According to r²SCAN+rVV10, C9H15N3O6S (P-1) has a cell volume of 587.5 Å³ and a number of atoms in the cell of 68.
According to r²SCAN, Rb2Zn2OS2 (C2/m) has a volume of the conventional unit cell (Z = 2) of 308.3 Å³.
At the rVV10 level, U2PN2 (I4/mmm) shows a unit cell volume of 169.3 Å³, a number of atoms in the cell of 10 and a volume per atom of 16.93 Å³.
At the r²SCAN level, Hf3NbO (R-3m) shows a cell volume V (hexagonal axes, Z = 3) of 260.9 Å³.